{"formula": "MgZrPd₂", "sg": "I4mm", "xc": "DFT-r2SCAN", "volume of the conventional unit cell [Å³]": 561.4, "number of atoms in the cell": 32}
{"formula": "YCd2AsO6", "sg": "R3", "xc": "r2SCAN+rVV10", "unit cell volume (hexagonal axes, 30 atoms) [Å³]": 359.0, "volume per atom [Å³]": 11.97}